DFT results

r2SCAN+rVV10 predicts that monoclinic Rb₃SmTm₂Te₆ (C2/m) (remark: 4f levels left out) has an energy above the hull (EAH) of 0.0 meV/atom, a volumetric mass density of 5.72 g/cm³ and a formation energy with SOC of -1.621 eV/atom.